First-principles data

[r²SCAN] Sr2AgBiO6 (P2_1/c, monoclinic): field gradient Vzz (Ag) = -2.11 ×10²¹ V/m², field gradient's asymmetry (Ag) = 0.70, field gradient Vzz (Sr) = 5.67 ×10²¹ V/m², field gradient's asymmetry (Sr) = 0.83, quadrupole coupling size (Sr) = 41.8 MHz, highest NQR line (Sr) = 6.57 MHz
[r2SCAN+U] TiV3O8 (P1, triclinic): field gradient Vzz (Ti) = 2.48 ×10²¹ V/m², field gradient's asymmetry (Ti) = 0.72, quadrupole coupling size (Ti) = 14.8 MHz, highest NQR line (Ti) = 3.00 MHz
[r²SCAN] BaPdGaAl (R3m): field gradient Vzz (Ba) = -9.83 ×10²¹ V/m², field gradient's asymmetry (Ba) = 0.00, quadrupole coupling size (Ba) = 56.1 MHz, highest NQR line (Ba) = 28.1 MHz, field gradient Vzz (Pd) = 5.51 ×10²¹ V/m², field gradient's asymmetry (Pd) = 0.00
[r²SCAN] Ni2AlSi3 (C2221): field gradient Vzz (Al) = -0.72 ×10²¹ V/m², field gradient's asymmetry (Al) = 0.09, quadrupole coupling size (Al) = 2.56 MHz, highest NQR line (Al) = 0.767 MHz
[r2SCAN+U] MgTi11O20 (Cm, monoclinic): field gradient Vzz (Mg) = 0.89 ×10²¹ V/m², field gradient's asymmetry (Mg) = 0.17, quadrupole coupling size (Mg) = 4.27 MHz, highest NQR line (Mg) = 1.27 MHz
[r²SCAN] SrSiN2 (P2_1/c, monoclinic): field gradient Vzz (Sr) = -9.23 ×10²¹ V/m², field gradient's asymmetry (Sr) = 0.92, quadrupole coupling size (Sr) = 68.1 MHz, highest NQR line (Sr) = 10.5 MHz, field gradient Vzz (Si) = 1.91 ×10²¹ V/m², field gradient's asymmetry (Si) = 0.11
[r2SCAN+rVV10] SrLa4Bi5 (Immm, orthorhombic): field gradient Vzz (Sr) = -1.58 ×10²¹ V/m², field gradient's asymmetry (Sr) = 0.42, quadrupole coupling size (Sr) = 11.7 MHz, highest NQR line (Sr) = 1.92 MHz
[r²SCAN] Mo2NiPt8 (C2/m, monoclinic): field gradient Vzz (Ni) = 5.29 ×10²¹ V/m², field gradient's asymmetry (Ni) = 0.71
[r²SCAN] Cu10Zn4FeGe5S20 (C2, monoclinic): field gradient Vzz (Fe) = -11.0 ×10²¹ V/m², field gradient's asymmetry (Fe) = 0.01
[r2SCAN+rVV10] Ce4C2IBr4 (C2/m, monoclinic): field gradient Vzz (C) = -2.19 ×10²¹ V/m², field gradient's asymmetry (C) = 0.09, field gradient Vzz (I) = -17.3 ×10²¹ V/m², field gradient's asymmetry (I) = 0.91, quadrupole coupling size (I) = 288 MHz, highest NQR line (I) = 77.2 MHz
[r2SCAN+rVV10] PaF5 (I4/m): field gradient Vzz (Pa) = 30.3 ×10²¹ V/m², field gradient's asymmetry (Pa) = 0.00
[r²SCAN] ScFeRuP2 (I-4m2, tetragonal): field gradient Vzz (Sc) = -1.99 ×10²¹ V/m², field gradient's asymmetry (Sc) = 0.00, quadrupole coupling size (Sc) = 10.6 MHz, highest NQR line (Sc) = 2.26 MHz, field gradient Vzz (Fe) = -1.27 ×10²¹ V/m², field gradient's asymmetry (Fe) = 0.00
[r2SCAN+U+rVV10] RbCoBr2F (P2_1/m, monoclinic): field gradient Vzz (Rb) = 3.86 ×10²¹ V/m², field gradient's asymmetry (Rb) = 0.77, quadrupole coupling size (Rb) = 12.5 MHz, highest NQR line (Rb) = 6.81 MHz, field gradient Vzz (Co) = -8.53 ×10²¹ V/m², field gradient's asymmetry (Co) = 0.69
[r²SCAN] Sr2Fe3O3Se2 (Pbam, orthorhombic): field gradient Vzz (Sr) = -3.13 ×10²¹ V/m², field gradient's asymmetry (Sr) = 0.69, quadrupole coupling size (Sr) = 23.1 MHz, highest NQR line (Sr) = 3.70 MHz, field gradient Vzz (Se) = 8.45 ×10²¹ V/m², field gradient's asymmetry (Se) = 0.18
[r²SCAN] Ba2BiRhO6 (Fm-3m, cubic): field gradient Vzz (Ba) = 0.00 ×10²¹ V/m², field gradient Vzz (Bi) = 0.00 ×10²¹ V/m², field gradient Vzz (Rh) = 0.00 ×10²¹ V/m², field gradient Vzz (O) = 10.2 ×10²¹ V/m², field gradient's asymmetry (O) = 0.00, quadrupole coupling size (O) = 6.33 MHz
[r²SCAN] Sc2CoCuSn2 (P3m1, trigonal): field gradient Vzz (Co) = 6.23 ×10²¹ V/m², field gradient's asymmetry (Co) = 0.06, quadrupole coupling size (Co) = 63.3 MHz, highest NQR line (Co) = 13.6 MHz, field gradient Vzz (Cu) = -0.37 ×10²¹ V/m², field gradient's asymmetry (Cu) = 0.15
[r2SCAN+rVV10] TlPb2YCl8 (P2/m, monoclinic): field gradient Vzz (Tl) = 6.76 ×10²¹ V/m², field gradient's asymmetry (Tl) = 0.05, field gradient Vzz (Pb) = -10.3 ×10²¹ V/m², field gradient's asymmetry (Pb) = 0.80, field gradient Vzz (Y) = 1.95 ×10²¹ V/m², field gradient's asymmetry (Y) = 0.30
[r²SCAN] GdOs2GeSi (I4mm, tetragonal): field gradient Vzz (Gd) = -20.0 ×10²¹ V/m², field gradient's asymmetry (Gd) = 0.00, quadrupole coupling size (Gd) = 613 MHz, highest NQR line (Gd) = 307 MHz, field gradient Vzz (Ge) = 3.34 ×10²¹ V/m², field gradient's asymmetry (Ge) = 0.00
[r²SCAN] NbV2Sn (P4/mmm, tetragonal): field gradient Vzz (Nb) = -9.56 ×10²¹ V/m², field gradient's asymmetry (Nb) = 0.00, quadrupole coupling size (Nb) = 74.0 MHz, highest NQR line (Nb) = 12.3 MHz, field gradient Vzz (V) = -5.20 ×10²¹ V/m², field gradient's asymmetry (V) = 0.51
[r²SCAN] Ag5AuGa2 (Immm): field gradient Vzz (Ga) = 4.73 ×10²¹ V/m², field gradient's asymmetry (Ga) = 0.35, quadrupole coupling size (Ga) = 19.5 MHz, highest NQR line (Ga) = 9.97 MHz
[r2SCAN+rVV10] RbTlSiSe3 (C2/m, monoclinic): field gradient Vzz (Rb) = 2.84 ×10²¹ V/m², field gradient's asymmetry (Rb) = 0.11, quadrupole coupling size (Rb) = 9.18 MHz, highest NQR line (Rb) = 4.60 MHz, field gradient Vzz (Tl) = -11.6 ×10²¹ V/m², field gradient's asymmetry (Tl) = 0.45
[r2SCAN+rVV10] Hg2NbCl5 (I4mm): field gradient Vzz (Nb) = 20.5 ×10²¹ V/m², field gradient's asymmetry (Nb) = 0.00, quadrupole coupling size (Nb) = 158 MHz, highest NQR line (Nb) = 26.4 MHz
[r2SCAN+U+rVV10] TlCdCo2Cl8 (P-1): field gradient Vzz (Tl) = 2.26 ×10²¹ V/m², field gradient's asymmetry (Tl) = 0.81, field gradient Vzz (Cd) = 1.48 ×10²¹ V/m², field gradient's asymmetry (Cd) = 0.82, field gradient Vzz (Co) = -5.41 ×10²¹ V/m², field gradient's asymmetry (Co) = 0.26
[r²SCAN] Ba2CaCu4O8 (Cmmm, orthorhombic): field gradient Vzz (Ba) = 8.75 ×10²¹ V/m², field gradient's asymmetry (Ba) = 0.54, quadrupole coupling size (Ba) = 49.9 MHz, highest NQR line (Ba) = 26.2 MHz, field gradient Vzz (Ca) = -1.70 ×10²¹ V/m², field gradient's asymmetry (Ca) = 0.10